Formula & Space group & Theory & Result \\
\hline
Cs$_3$As$_2$F$_9$ & P$\bar{3}$m1 & r²SCAN & number of electrons in occupied 5p states per Cs atom 6.0; occupied Cs 5p band centre relative to the VBM -7.72 eV; number of electrons in occupied 4s states per As atom 1.7; occupied As 4s band centre relative to the VBM -7.88 eV; number of electrons in occupied 4p states per As atom 1.3; occupied As 4p band centre relative to the VBM -6.14 eV \\
YbZnPb & P63mc & r²SCAN & number of electrons in occupied 5d states per Yb atom 2.0; ytterbium 5d band centre (filled states only, Fermi level at zero) -3.81 eV; number of electrons in occupied 4f states per Yb atom 13.8; ytterbium 4f band centre (filled states only, Fermi level at zero) -0.35 eV; number of electrons in occupied 3d states per Zn atom 9.9; zinc 3d band centre (filled states only, Fermi level at zero) -7.93 eV \\
rubidium silver hafnium fluoride RbAg$_2$HfF$_8$ & C2/m & r²SCAN & number of electrons in occupied 2p states per F atom 5.6; occupied F 2p band centre relative to the VBM -3.87 eV \\
Y4AuGa3 & Pmm2 & r²SCAN & number of electrons in occupied 4p states per Ga atom 2.5; gallium 4p band centre (filled states only, Fermi level at zero) -1.78 eV \\
Sc$_3$Np(BO$_3$)$_4$ & R3 & r2SCAN+U & number of electrons in occupied 3d states per Sc atom 1.1; occupied Sc 3d band centre relative to the VBM -5.22 eV; number of electrons in occupied 6d states per Np atom 1.1; occupied Np 6d band centre relative to the VBM -5.13 eV; number of electrons in occupied 5f states per Np atom 4.2; occupied Np 5f band centre relative to the VBM -0.11 eV \\
zirconium cobalt nitride Zr$_4$Co$_2$N & Fd$\bar{3}$m & r²SCAN & number of electrons in occupied 4d states per Zr atom 3.0; zirconium 4d band centre (filled states only, Fermi level at zero) -2.12 eV; number of electrons in occupied 3d states per Co atom 7.8; cobalt 3d band centre (filled states only, Fermi level at zero) -2.05 eV; number of electrons in occupied 2p states per N atom 4.1; nitrogen 2p band centre (filled states only, Fermi level at zero) -4.72 eV \\
LiEuUF8 & I-4 & r2SCAN+U & number of electrons in occupied 5f states per U atom 2.5; uranium 5f band centre (filled states only, Fermi level at zero) -1.58 eV; number of electrons in occupied 2p states per F atom 5.5; fluorine 2p band centre (filled states only, Fermi level at zero) -4.52 eV \\
ordered BaCuSb$_{0.5}$P$_{0.5}$ & P$\bar{6}$m2 & r2SCAN+rVV10 & number of electrons in occupied 5p states per Sb atom 4.6; antimony 5p band centre (filled states only, Fermi level at zero) -2.63 eV; number of electrons in occupied 3p states per P atom 4.7; phosphorus 3p band centre (filled states only, Fermi level at zero) -2.93 eV \\
NaHgAsO$_4$ & Cmcm & r²SCAN & number of electrons in occupied 5d states per Hg atom 9.8; occupied Hg 5d band centre relative to the VBM -4.93 eV; number of electrons in occupied 4s states per As atom 0.5; occupied As 4s band centre relative to the VBM -8.18 eV; number of electrons in occupied 4p states per As atom 1.2; occupied As 4p band centre relative to the VBM -4.40 eV \\
intermetallic YbNiIr & Imma & r²SCAN & number of electrons in occupied 5d states per Ir atom 8.0; iridium 5d band centre (filled states only, Fermi level at zero) -2.96 eV \\
Nd$_5$As$_4$O$_{12}$Cl$_3$ & P2/c & r²SCAN & number of electrons in occupied 5d states per Nd atom 1.2; occupied Nd 5d band centre relative to the VBM -3.25 eV; number of electrons in occupied 4s states per As atom 1.3; occupied As 4s band centre relative to the VBM -6.90 eV; number of electrons in occupied 4p states per As atom 1.7; occupied As 4p band centre relative to the VBM -3.74 eV \\
RbOsHBr$_6$ & P1 & r2SCAN+rVV10 & number of electrons in occupied 4p states per Br atom 5.3; occupied Br 4p band centre relative to the VBM -2.75 eV \\